Simulation summary

formula  symmetry  functional  remark  total magnetic moment [μB per formula unit]
Y2PdGe  P21/m  r2SCAN+rVV10  -  0.00
rhombohedral Mg2Pt3Si  #166  r2SCAN  -  0.00
hexagonal MnHfN2  #186  r2SCAN  -  0.00
Ba2GeAs2P2  I212121  r2SCAN  -  0.00
monoclinic Li2Ni3O6  #12  r2SCAN  -  0.00
L10 CoPt  -  PBEsol  -  2.27
BaZrN2  P4/nmm  HSE06  -  0.00
monoclinic KNaTiO3  #15  r2SCAN+rVV10  -  0.00
tetragonal K2FeGeTe4  #121  r2SCAN+rVV10  -  4.0
rhombohedral Sn4Sb3  #166  r2SCAN+rVV10  -  0.00
monoclinic potassium dichromate(VI)  #8  r2SCAN  -  0.00
triclinic Cu2NiBr8  #2  r2SCAN+U+rVV10  -  0.00
orthorhombic Mn3B4  #71  rev-vdW-DF2  -  2.06
orthorhombic GdMoN3  #63  PBEsol  another spin order may be lower  7.0
trigonal CrPtGa  #156  r2SCAN  another spin order may be lower  4.05
BeSiF6  R-3  r2SCAN  -  0.00
triclinic AuC12F23  #1  rev-vdW-DF2  -  0.00
tetragonal gallium antimonate  #113  r2SCAN+rVV10  -  0.00
Cd2ZnBeTe4  I-4  HSE06+D3  -  0.00
WV3Se6Te2  P3m1  rev-vdW-DF2  another spin order may be lower  2.54
triclinic Ag2SbAsS4  #1  r2SCAN+rVV10  -  0.00
monoclinic Ti4MoN6  #12  r2SCAN  the magnetic order is undecided  0.17
rhombohedral B8O  #160  r2SCAN  -  0.00
orthorhombic Hg3Cd5As4Br4  #25  r2SCAN+rVV10  -  0.00
tetragonal ZrIr4PtAl2  #123  r2SCAN  -  0.00
FeTi2Ga2  P4/mbm  r2SCAN  another spin order may be lower  1.21
Ti2NF2 MXene  -  r2SCAN  -  0.00
orthorhombic FeCo3Ni4B4  #38  r2SCAN  another spin order may be lower  6.94
monoclinic Li3IrMn2O6  #12  PBE+U  another spin order may be lower  8.00
tetragonal Cu5S4  #121  r2SCAN  -  0.00
monoclinic niobium oxydichloride  #5  r2SCAN+D4  -  0.00
orthorhombic BaMgTe2  #62  r2SCAN+rVV10  -  0.00